Calculated properties

TiSiO₄ (titanium orthosilicate) (space group P2₁) | PBEsol | volume of the conventional unit cell: 246.4 Å³ | number of formula units Z: 2
Ag₂SbGaSe₄ (space group Fmm2) | SevenNet-l3i5 (machine-learned potential) | cell volume: 912.6 Å³ | number of formula units Z: 4 | volume per atom: 28.52 Å³
Ra2ZnPuO6 (space group Immm) | r2SCAN+U | conventional cell volume: 306.0 Å³ | number of atoms in the cell: 20
TiSe₂ (titanium diselenide) (space group Fd-3m) | GFN1-xTB (tight binding) | conventional cell volume: 1000 Å³ | number of formula units Z: 16
Sr2TiSnO6 (space group Pmm2) | PET-OMat-S (machine-learned potential) | cell volume (Z = 1): 131.9 Å³ | volume per atom: 13.19 Å³
Hg2Mg4SeTe5 (space group P3m1) | PBEsol | unit-cell volume: 390.6 Å³ | number of atoms in the cell: 12 | volume per atom: 32.55 Å³
Pb₂ScBiO₆ (lead scandium bismuth oxide) (space group R-3) | HSE06 | unit cell volume (hexagonal axes): 422.8 Å³ | number of formula units Z: 3
FeNbO₃ (iron niobium oxide) (space group R-3c) | PET-OMat-S (machine-learned potential) | unit cell volume (hexagonal axes, 30 atoms): 358.6 Å³ | volume per atom: 11.95 Å³
HgZnF₄ (mercury zinc fluoride) (space group I4₁/amd) | SevenNet-0 (machine-learned potential) | volume of the conventional unit cell: 304.0 Å³ | number of formula units Z: 4 | volume per atom: 12.67 Å³
YScO₃ (yttrium scandate) (space group R-3) | PBEsol | volume of the conventional unit cell (hexagonal axes, 30 atoms): 384.7 Å³
Sc₆As₂PSb₃ (space group C2/m) | r2SCAN+SOC | unit-cell volume: 540.4 Å³ | number of atoms in the cell: 24 | volume per atom: 22.52 Å³
β-cristobalite-type germanium dioxide (space group I-42d) | B3PW91 | cell volume V (12 atoms): 201.9 Å³